FeSc2Si2 in P4/mbm (on the lattice of FeTi2Si2) was studied in PBEsol+DMFT, where its electronic heat capacity coefficient γ equals 12.325 mJ/(mol K²).
Within PBEsol+DMFT, Ta3NbC2N2 in P-6m2 is found to have an electronic heat capacity coefficient γ of 10.368 mJ/(mol K²).
Within GGA-PBEsol, Cr3Si-type Mo3Sn is found to have a mean linear thermal expansion coefficient at 300 K of 6.472 10⁻⁶/K, a mean Grüneisen parameter at 300 K of 1.883, a heat capacity at constant pressure at 300 K of 95.84 J/(mol K) and an entropy at 298.15 K of 121.84 J/(mol K).
YZrN2 in R-3m was studied in r²SCAN, where its energy above hull equals 0.0 meV/atom, its cohesive energy equals 6.82 eV/atom, its states at Fermi level equals 0.23 per eV per atom, its unenhanced Sommerfeld coefficient equals 2.20 mJ/(mol K²) and its density equals 6.57 g/cm³.
TiTaV2Ge2 in P4mm was studied in r²SCAN, where its energy above hull equals 9 meV/atom, its cohesive energy equals 5.50 eV/atom, its states at Fermi level equals 0.43 per eV per atom, its unenhanced Sommerfeld coefficient equals 6.12 mJ/(mol K²), its density equals 8.75 g/cm³ and its formation energy with spin-orbit coupling equals -0.545 eV/atom.
Within r²SCAN, Y5Rh15B4 in P4/mmm is found to have an energy above hull of 23 meV/atom, a cohesive energy of 6.07 eV/atom, a states at Fermi level of 0.72 per eV per atom, an unenhanced Sommerfeld coefficient of 40.8 mJ/(mol K²) and a density of 9.49 g/cm³.
V3WSe8 in Cm was studied in r²SCAN+rVV10, where its isochoric heat capacity (50 K) equals 67 J/(mol K), its isochoric heat capacity (100 K) equals 169 J/(mol K), its isochoric heat capacity (200 K) equals 252 J/(mol K), its isochoric heat capacity (298 K) equals 276 J/(mol K), its isochoric heat capacity (600 K) equals 293 J/(mol K) and its isochoric heat capacity (1000 K) equals 298 J/(mol K).
Within r²SCAN, Ag3ZnF6 in P2_1/c is found to have an isochoric heat capacity (50 K) of 77 J/(mol K), an isochoric heat capacity (100 K) of 147 J/(mol K), an isochoric heat capacity (200 K) of 208 J/(mol K), an isochoric heat capacity (298 K) of 228 J/(mol K), an isochoric heat capacity (600 K) of 244 J/(mol K) and an isochoric heat capacity (1000 K) of 247 J/(mol K).
HfTaPS in Imm2 was studied in r²SCAN, harmonic, at constant volume, where its harmonic heat capacity at 298 K by r2SCAN equals 87.6 J/(mol K).
IrCo2Al2Ga in I4/mmm was studied in PBEsol+DMFT, where its electronic heat capacity coefficient γ equals 11.130 mJ/(mol K²).
Within r²SCAN, SrLaAl in P6_3/mmc is found to have an energy above hull of 72 meV/atom, a cohesive energy of 3.34 eV/atom, a states at Fermi level of 0.23 per eV per atom, an unenhanced Sommerfeld coefficient of 1.59 mJ/(mol K²) and a density of 4.28 g/cm³.
Within r²SCAN+rVV10, Tl3Sc2InTe6 in C2/m is found to have an energy above hull of 44 meV/atom, a cohesive energy of 3.60 eV/atom, a states at Fermi level of 0.16 per eV per atom, an unenhanced Sommerfeld coefficient of 4.4 mJ/(mol K²), a density of 6.93 g/cm³ and a formation energy with spin-orbit coupling of -0.798 eV/atom.